## cubic tripotassium vanadate in I4̄3m
r2SCAN results
unit cell volume: 279.4 Å³
number of atoms in the cell: 16
volume per atom: 17.46 Å³

## orthorhombic ordered Ga₀.₅Al₀.₅ in Aem2
PBE+D3(BJ) results
volume of the conventional unit cell: 153.7 Å³
number of atoms in the cell: 8
volume per atom: 19.21 Å³

## Rb4BeAsP in R3m
PBEsol results
unit cell volume (hexagonal axes): 760.0 Å³
number of formula units Z: 3

## table salt
LDA results
unit cell volume (8 atoms): 163.0 Å³
volume per atom: 20.38 Å³

## hexagonal Al₃Ga₂PtSc₃ in P6̄2m
PBEsol results
unit cell volume (Z = 1): 156.1 Å³

## rhombohedral C₂V₂Zr in R3̄m
vdW-DF-cx results
conventional cell volume (hexagonal axes, 15 atoms): 174.9 Å³
volume per atom: 11.66 Å³

## MgHgZn2Se4 in Cm
r2SCANh+SOC results
cell volume: 400.7 Å³
number of atoms in the cell: 16

## sederholmite (nickel(II) selenide)
r2SCAN+rVV10 results
conventional cell volume: 63.60 Å³
number of atoms in the cell: 4

## monoclinic Cu₃Ni₂ in C2/m
PBEsol results
volume of the unit cell: 108.7 Å³
number of formula units Z: 2

## Sc5Ge3 in P63/mcm
optB88-vdW results
volume of the unit cell: 320.3 Å³
number of atoms in the cell: 16

## triclinic Ag₂BaGeSSe₃ in P1
PBEsol results
unit cell volume: 200.9 Å³
number of formula units Z: 1

## monoclinic C₆Ti₅V in C2/m
PET-OMat-S (machine-learned potential) results
cell volume: 239.4 Å³
number of formula units Z: 2